Computed values

CeCo4B4-type YRh₄B₄ by r²SCAN → specific heat at 300 K 0.352 J/(g K), electrons part of heat capacity 2.7 J/(mol K)
VSnTiS₆ (space group Cm) by PBEsol+DMFT → electronic heat capacity coefficient γ 23.283 mJ/(mol K²)
Mo₂RuAl₄B₂ (space group Pmmn) by a learned potential, quasi-harmonic to first order, at constant pressure, without any electrons' part, on a structure that the potential relaxed and DFT didn't → heat capacity at constant pressure at 300 K by a learned potential 181.8 J/(mol K)
VWSb4 (space group Cm) by PBEsol+DMFT → electronic heat capacity coefficient γ 10.920 mJ/(mol K²)
Ba₂ScZrO₆ (space group Fm3̄m) by r²SCAN → lowest optical phonon at the zone centre (negative if imaginary) 77.35 cm⁻¹, mean linear thermal expansion coefficient at 300 K 7.340 10⁻⁶/K, mean Grüneisen parameter at 300 K 1.290, heat capacity at constant pressure at 300 K 218.2 J/(mol K), entropy at 298.15 K 262.9 J/(mol K)
Pd₃Ag₂Sb (space group Cmmm) by PBEsol+DMFT → electronic heat capacity coefficient γ 5.814 mJ/(mol K²)
YCo₂BP (space group I4mm) by r²SCAN → energy above hull 100 meV/atom, cohesive energy 5.39 eV/atom, states at Fermi level 0.39 per eV per atom, unenhanced Sommerfeld coefficient 4.65 mJ/(mol K²), density 6.48 g/cm³
Zr₅Sb₃As (space group P6₃/mcm) by r²SCAN → isochoric heat capacity (50 K) 71.1 J/(mol K), isochoric heat capacity (100 K) 154.8 J/(mol K), isochoric heat capacity (200 K) 202.5 J/(mol K), isochoric heat capacity (298 K) 214.2 J/(mol K), isochoric heat capacity (600 K) 222.3 J/(mol K), isochoric heat capacity (1000 K) 223.2 J/(mol K)
V₃GaN (space group Cmcm) by PBEsol+DMFT → electronic heat capacity coefficient γ 13.980 mJ/(mol K²)
Y8GaP3Se4 (space group R-3m) by r²SCAN → energy above hull 18 meV/atom, cohesive energy 5.38 eV/atom, states at Fermi level 0.27 per eV per atom, unenhanced Sommerfeld coefficient 10.2 mJ/(mol K²), density 5.16 g/cm³
Pt₇Zn₁₂ with 7 of 24 Zn atoms replaced by Sb by r²SCAN (remark: it fails the test of stability) → volume change on forming from the elements -2.82 %, heat of formation -0.3820 eV/atom, energy above competing phases 0.1631 eV/atom
Sr₂Pd₆GaSi (space group C2/m) by r²SCAN → energy above hull 72 meV/atom, cohesive energy 4.25 eV/atom, states at Fermi level 0.31 per eV per atom, unenhanced Sommerfeld coefficient 7.3 mJ/(mol K²), density 7.41 g/cm³
Sc2HfGa2 (space group P4/mbm) by r²SCAN → energy above hull 100 meV/atom, cohesive energy 4.53 eV/atom, states at Fermi level 0.85 per eV per atom, unenhanced Sommerfeld coefficient 10.00 mJ/(mol K²), density 6.81 g/cm³, formation energy with spin-orbit coupling -0.507 eV/atom
Co₇Si (space group Fm3̄m) by r²SCAN → energy above hull 53 meV/atom, cohesive energy 4.79 eV/atom, states at Fermi level 0.54 per eV per atom, unenhanced Sommerfeld coefficient 10.24 mJ/(mol K²), density 8.46 g/cm³
HfNb₂In (space group Imm2) by r²SCAN → energy above hull 88 meV/atom, cohesive energy 5.46 eV/atom, states at Fermi level 1.03 per eV per atom, unenhanced Sommerfeld coefficient 9.76 mJ/(mol K²), density 10.08 g/cm³, formation energy with spin-orbit coupling -0.053 eV/atom
Sc2MgIr (space group P4/mmm) by r²SCAN → energy above hull 51 meV/atom, cohesive energy 4.82 eV/atom, states at Fermi level 0.64 per eV per atom, unenhanced Sommerfeld coefficient 6.08 mJ/(mol K²), density 6.39 g/cm³, formation energy with spin-orbit coupling -0.588 eV/atom
NiZnGe (space group F-43m) by r²SCAN → energy above hull 49 meV/atom, cohesive energy 3.50 eV/atom, states at Fermi level 0.42 per eV per atom, unenhanced Sommerfeld coefficient 2.94 mJ/(mol K²), density 7.47 g/cm³
LaTaO4 (space group P2/c) by r2SCAN, quasi-harmonic to first order, at constant pressure, with the electrons' part, if any → heat capacity at constant pressure at 300 K by r2SCAN 118.2 J/(mol K)
non-crystalline Si₀.₆₂Ca₀.₂₃B₀.₁₅O₁.₆₉₅ by r2SCAN+rVV10 (remark: a learned potential made the glass) → vibrational entropy at 300 K 1.86 k_B per atom, zero-point energy 99.7 meV/atom
ScHfRu2 (space group P4/mmm) by r²SCAN → energy above hull 0.0 meV/atom, cohesive energy 6.51 eV/atom, states at Fermi level 0.40 per eV per atom, unenhanced Sommerfeld coefficient 3.76 mJ/(mol K²), density 10.7 g/cm³, formation energy with spin-orbit coupling -0.763 eV/atom
non-crystalline Nb₀.₈₇Si₀.₁₃O₂.₄₃₅ by r2SCAN+rVV10 (remark: a learned potential made the glass; the cells have voids) → vibrational entropy at 300 K 2.29 k_B per atom, zero-point energy 75.4 meV/atom
Sc₃Rh₂Ga₄ (space group C2/m) by r²SCAN → energy above hull 40 meV/atom, cohesive energy 4.66 eV/atom, states at Fermi level 0.50 per eV per atom, unenhanced Sommerfeld coefficient 10.62 mJ/(mol K²), density 6.74 g/cm³
K3LuB24 (space group Amm2) by r²SCAN → energy above hull 0.0 meV/atom, cohesive energy 5.75 eV/atom, states at Fermi level 0.09 per eV per atom, unenhanced Sommerfeld coefficient 5.9 mJ/(mol K²), density 3.13 g/cm³
ScZr₂TaO (space group P4/mmm) by r²SCAN → energy above hull 132 meV/atom, cohesive energy 6.41 eV/atom, states at Fermi level 0.59 per eV per atom, unenhanced Sommerfeld coefficient 6.95 mJ/(mol K²), density 7.99 g/cm³, formation energy with spin-orbit coupling -1.167 eV/atom